DFT results

Compound & Space group & Theory & Result \\
\hline
HfReS$_2$Te$_2$ & P3m1, no. 156 & PBE+D3(BJ) & conventional cell volume (6 atoms) 135.0 Å³; volume per atom 22.49 Å³ \\
MgHgZn$_2$Te$_3$Se & Cm, no. 8 & r2SCAN & conventional cell volume 476.8 Å³; number of formula units Z 2 \\
Cu$_2$HgSiSe$_2$Te$_2$ & Aem2, no. 39 & r2SCAN & conventional cell volume (Z = 4) 815.6 Å³; volume per atom 25.49 Å³ \\
ε-CoSi & - & PBE & conventional cell volume (8 atoms) 86.78 Å³ \\